BiB2O4F [P32], self-trapped hole | r²SCAN | energy gain upon self-trapping: 0.90 eV | energy level above the valence band maximum: 2.33 eV | lattice deformation energy: 1.43 eV
NiZn3 [I4/mmm] | r²SCAN | E_form: -0.17 eV/atom
Fm-3m ZrC(100) on P-3m1 TiS2(0001) | r2SCAN+rVV10 (remark: this method failed a lab check: work of separation) | work of separation (WoS): 0.84 J/m²
BiSb4Y5 [I4/m] | r²SCAN | volumetric mass density: 6.26 g/cc | energy above the lowest-energy combination of other phases: 2 meV/atom | cohesion energy: 4.65 eV/atom | N(EF): 0.11 per eV per atom
La3CuSn2 [Pnma] | r²SCAN | La 5d electron count per atom (filled states): 2.1 | normalized first moment of the occupied La 5d projected density of states about EF: -1.66 eV | La 4f electron count per atom (filled states): 0.1 | normalized first moment of the occupied La 4f projected density of states about EF: -1.29 eV | Cu 3d electron count per atom (filled states): 9.7 | normalized first moment of the occupied Cu 3d projected density of states about EF: -3.16 eV
CsAlH5As3O12 [Cc] | r²SCAN | magnitude of CQ(Al): 2.65 MHz | max. NQR freq. (Al): 0.721 MHz
BaGd2S8Si2 [Cc] | r²SCAN | hull distance: 0.0 meV/atom | cohesion energy: 5.01 eV/atom | volumetric mass density: 4.03 g/cc
Ca2Pd3 [Immm] | r²SCAN | volume per atom: 20.9 A^3/atom